Simulation summary

formula; space group; expt.; theory; remark; result
Er2H2I3Cl; P3m1; -; r²SCAN+rVV10; 4f levels left out; "energy above the ground-state hull 14 meV/atom; ρ 6.50 g/cm3; ΔEf with SOC -1.529 eV per atom"
Rb5TlF6; C2/m; -; r2SCAN meta-GGA; -; "energy above the ground-state hull 8 meV/atom; cohesion energy 3.62 eV per atom; ρ 4.65 g/cm3; ΔEf with SOC -2.683 eV per atom"
orthorhombic lithium disilicate; Pbcn, no. 60; Li2Si2O5 (phase not stated): density = 2.45 g/cm³ (single crystal); r2SCAN meta-GGA; -; "energy above the ground-state hull 2 meV/atom; cohesion energy 5.80 eV per atom; ρ 2.51 g/cm3"
Rb3Ce2NdS6; C2/m; -; r²SCAN+rVV10; 4f levels left out; "energy above the ground-state hull 0.0 meV/atom; ρ 4.11 g/cm3; M_tot (excl. Nd 4f) 2 μB per formula unit"
orthorhombic PuSrCs2Cl6; Pmmn, no. 59; -; r²SCAN+U; -; "energy above the ground-state hull 17 meV/atom; ρ 3.69 g/cm3"
orthorhombic TcY3O7; C222_1, no. 20; -; r2SCAN meta-GGA; -; "energy above the ground-state hull 12 meV/atom; cohesion energy 6.69 eV per atom; ρ 5.48 g/cm3"
Mn2Nb3VO12; Pc; -; r²SCAN+U; -; "energy above the ground-state hull 10 meV/atom; ρ 5.10 g/cm3"
orthorhombic CuCsO2; Cmcm, no. 63; -; r2SCAN meta-GGA; -; "energy above the ground-state hull 0.0 meV/atom; cohesion energy 3.71 eV per atom; ρ 4.33 g/cm3"
cubic PuPmRb2O6; Fm-3m, no. 225; -; r2SCAN meta-GGA; 4f levels left out; "energy above the ground-state hull 0.0 meV/atom; ρ 6.60 g/cm3; total moment (4f moments not included) 0.00 μB per formula unit"
triclinic C14H26Mo2N3NaO17; P1, no. 1; -; r²SCAN+U+rVV10; -; "energy above the ground-state hull 161 meV/atom; ρ 2.14 g/cm3"
Fe2HBr8; C2/m; -; r²SCAN+U+rVV10; -; "energy above the ground-state hull 122 meV/atom; ρ 3.81 g/cm3"
orthorhombic Sn2Tl2KBr7; Imm2, no. 44; -; r²SCAN+rVV10; -; "energy above the ground-state hull 81 meV/atom; cohesion energy 2.91 eV per atom; ρ 4.59 g/cm3; ΔEf with SOC -0.968 eV per atom"